First-principles data

Formula	Symmetry	Method	Bulk modulus [GPa]
Sc3OsO	No. 63	r2SCAN	136
ordered HgSe0.75S0.25	No. 115	r2SCAN	49
Mn2GeSi4O12	No. 5	r2SCAN+U+rVV10	119
Ca2ZrMoO6	P21/c	r2SCAN+U	170
BiTa2O6F	No. 74	r2SCAN	145
Ba6ZrO8	Fm-3m	r2SCAN	80
SrCaRhGa	No. 160	r2SCAN+rVV10	32
AgSnSe2	No. 166	r2SCAN	67
GdMgTl2	No. 123	r2SCAN	53
rhombohedral perovskite PrAlO3	-	rev-vdW-DF2	195
TiTaP2	No. 166	r2SCAN	140
RbYSeTe	No. 160	PET-MAD-S 1.6 (machine-learned potential)	24
Fe3Co	No. 65	r2SCAN	195
RbHf4N5	R-3m	PBEsol	178
Ga2Al2B3P7	Imm2	SevenNet-0 (machine-learned potential)	97
BaNd2O4	No. 62	r2SCAN	102